Q: What does DFT (PBEsol) give for Sr2NiCu in P63/mmc?
A: The unit cell volume is 230.4 Å³ and the number of formula units Z is 2.

Task: estimate the HSE06 hybrid DFT result for NaSi2P3 in No. 36.
Answer: volume of the conventional unit cell (24 atoms) 498.2 Å³

Q: What does r2SCAN meta-GGA give for Al2RhMn in No. 123?
A: The cell volume V is 53.64 Å³, the number of formula units Z is 1 and the volume per atom is 13.41 Å³.

Task: estimate the r2SCAN meta-GGA result for Sc2Cd3SnO8 in Cm.
Answer: volume of the unit cell (Z = 2) 390.8 Å³ and volume per atom 13.96 Å³

Q: What does r2SCAN meta-GGA give for Co3Mn5N in No. 123?
A: The unit cell volume (9 atoms) is 103.1 Å³ and the volume per atom is 11.46 Å³.

Task: estimate the DFT (PBEsol) result for MoN in No. 194.
Answer: unit cell volume 78.62 Å³ and number of atoms in the cell 8

Task: estimate the r2SCAN+rVV10 result for Ba2SiH4 in No. 44.
Answer: conventional cell volume (14 atoms) 264.9 Å³

Q: What does PET-OMat-S (machine-learned potential) give for ZnAu2 in No. 36?
A: The volume of the conventional unit cell is 208.0 Å³ and the number of atoms in the cell is 12.

Task: estimate the r2SCAN+rVV10 result for UTlNaS3 in No. 11.
Answer: volume of the conventional unit cell (Z = 2) 300.7 Å³ and volume per atom 25.06 Å³

Task: estimate the DFT-LDA result for ordered W0.25Mo0.75S2 in No. 187.
Answer: cell volume V (12 atoms) 205.0 Å³

Q: What does r2SCAN+D3(BJ) give for Au3CsSbCl in No. 156 (remark: doubtful: it relaxed to a cell whose proportions differ from the given one's by over 8%)?
A: The cell volume (Z = 1) is 185.4 Å³.

Q: What does r2SCAN meta-GGA give for Ca2AsN3 in No. 36?
A: The unit cell volume (Z = 4) is 361.4 Å³.